When Sr2UP3 (No. 12) is calculated with r2SCAN+rVV10, the E$_f$ is -1.32 eV atom⁻¹.